Calculations on LaMnFeGe2 [I-4m2] with r²SCAN yield a magnetization M of 0.0 μB/atom.
Calculations on Li3Ni7TiO11 [P1] with r²SCAN yield a magnetization M of 0.0 μB/atom.
With r2SCAN+U, we obtain for Nb2VO6 [P42/mnm] a magnetization M of 0.0 μB/atom.
With r²SCAN, we obtain for V5CrSi2 [P-4m2] a magnetization M of 0.0 μB/atom.
Calculations on CoIrF6 [R-3] with r2SCAN+U yield a magnetization M of 0.0 μB/atom.
Calculations on La2Ni2Cu [Immm] with r2SCAN+rVV10 yield a magnetization M of 0.0 μB/atom.
Calculations on U3O8 (triuranium octoxide) [P-31m] with HSE yield a magnetization M of 0.2 μB/atom.
Calculations on AgCoF3 [C2/m] with r2SCAN+U yield a magnetization M of 0.0 μB/atom.
Calculations on double perovskite Ba2ErBiO6 (lattice parameters set to Ba2ErSbO6 values) with HSE yield a magnetization M of 0.3 μB/atom.
With GGA-PBEsol, we obtain for CaMgCo3O8 [Cm] a magnetization M of 0.2 μB/atom.
With r2SCAN+rVV10, we obtain for HfTa2Se6 [C2/m] a magnetization M of 0.0 μB/atom.
With r2SCAN+rVV10, we obtain for CaGaNpCl6 [P-31c] a magnetization M of 0.4 μB/atom.
With r²SCAN, we obtain for CrRu3 [Imm2] a magnetization M of 0.0 μB/atom.
With r2SCAN+rVV10, we obtain for AuInCrTe3 [Cmcm] a magnetization M of 0.0 μB/atom.
With r²SCAN, we obtain for La4Ru [I41/amd] a magnetization M of 0.0 μB/atom.
With r²SCAN, we obtain for BaScSi [P4/nmm] a magnetization M of 0.3 μB/atom.
Calculations on BaSr2MoSe6 [P-1] with r²SCAN yield a magnetization M of 0.0 μB/atom.
With r²SCAN, we obtain for ordered GeSe1.5S0.5 [P2] a magnetization M of 0.0 μB/atom.
Calculations on NiAs-type magnesium telluride with r²SCAN yield a magnetization M of 0.0 μB/atom.
Calculations on CsK2CeI8 [P2/m] with r2SCAN+rVV10 yield a magnetization M of 0.0 μB/atom.
With OFR2, we obtain for Fe2Ir3Zn [P4/mmm] a magnetization M of 0.7 μB/atom.
With r2SCAN+rVV10, we obtain for Ta2MoTe2S4 [P3m1] a magnetization M of 0.1 μB/atom.
Calculations on C6H20CuNiO16 [P-1] with r2SCAN+U+rVV10 yield a magnetization M of 0.1 μB/atom.
With MS2, we obtain for La2RuScSe6 [Fm-3m] (at 1 GPa) (remark: doubtful) a magnetization M of 0.1 μB/atom.